Computed values

ThCdAsN (space group R-3m) was studied in DFT (r2SCAN), where its average partial charge on thorium by Bader partitioning equals 2.35 e, its average partial charge on cadmium by Bader partitioning equals 0.51 e, its average partial charge on arsenic by Bader partitioning equals -1.10 e and its average partial charge on nitrogen by Bader partitioning equals -1.75 e.
cubic CdS(111)A on a SrIn<sub>2</sub>P<sub>2</sub>(0001) substrate, fit 2 was studied in r2SCAN+rVV10 with HSE06 band edges, where its barrier height for holes going from CdS to SrIn<sub>2</sub>P<sub>2</sub> equals -1.44 eV and its barrier height for electrons going from SrIn<sub>2</sub>P<sub>2</sub> to CdS equals -0.335 eV.
Within DFT (r2SCAN), NaCuMg2F8 (space group Cmmm) is found to have a total magnetic moment per atom of 0.00 μB/atom.
Within r2SCAN+rVV10, Ba<sub>4</sub>HfS<sub>6</sub> (space group R-3c) (remark: without LO-TO splitting) is found to have a highest phonon wavenumber at q = 0 (without LO–TO splitting) of 328 cm^-1.
Y<sub>4</sub>MgPt (space group F-43m) was studied in DFT (r2SCAN), where its SOC-corrected cohesive energy equals 4.41 eV atom⁻¹.
Within DFT (r2SCAN), Mg<sub>4</sub>ZnIn<sub>3</sub> (space group P4/mmm) is found to have a density of states at the Fermi level of 0.34 per eV per atom.
Within DFT (r2SCAN), crystalline TiAlN<sub>2</sub> on an a-ZrO<sub>2</sub> substrate (remark: a learned potential made the glass; this method failed its lab check) is found to have an effective metal work function of 3.449 eV.
Within PET-OMat-S (machine-learned potential), Y<sub>3</sub>As<sub>2</sub>Bi (space group P-3m1) (under biaxial strain of +0.8% in the (0001) plane) is found to have a softest optical mode frequency at q = 0 (negative if unstable) of 77.33 cm^-1.
Within SevenNet-l3i5 (machine-learned potential), Al<sub>3</sub>PAs<sub>2</sub> (space group C2/m) is found to have a V/N of 17.7 Å3/atom.
Sc<sub>7</sub>Fe<sub>2</sub>Te<sub>2</sub> (space group Imm2) was studied in DFT (r2SCAN), where its formation enthalpy equals -0.49 eV atom⁻¹.
Within hybrid DFT (HSE06), Ca<sub>2</sub>ZnRhO<sub>6</sub> (space group C2/m) is found to have a calculated energy gap of 1.23 eV.
Within DFT (r2SCAN), Y4ZrIr5 (space group P4/mmm) is found to have a PDOS(E<sub>F</sub>) of yttrium 4d orbitals per eV per atom of Y of 0.18, a PDOS(E<sub>F</sub>) of zirconium 4d orbitals per eV per atom of Zr of 0.45 and a PDOS(E<sub>F</sub>) of iridium 5d orbitals per eV per atom of Ir of 0.36.
Within HSE06 with spin–orbit coupling, Ca<sub>2</sub>MgAs<sub>2</sub> (space group Cmc2<sub>1</sub>) is found to have a thermoelectric power of the undoped crystal parallel to the a axis at 900 K of -831 uV/K.
WFe<sub>5</sub>Al<sub>2</sub> (space group I4/mmm) was studied in DFT (r2SCAN), where its PDOS(E<sub>F</sub>) of tungsten 5d orbitals per eV per atom of W equals 0.49, its PDOS(E<sub>F</sub>) of iron 3d orbitals per eV per atom of Fe equals 0.73 and its PDOS(E<sub>F</sub>) of aluminum 3p orbitals per eV per atom of Al equals 0.17.
Within DFT (r2SCAN), gallium metaphosphate (space group P2<sub>1</sub>/c) is found to have a Ga-projected mean phonon frequency of 236 cm^-1, a P-projected mean phonon frequency of 651 cm^-1 and an O-projected mean phonon frequency of 547 cm^-1.
Within DFT (PBEsol), SrCa<sub>2</sub>Zn (space group P4/mmm) is found to have a V/N of 34.2 Å3/atom.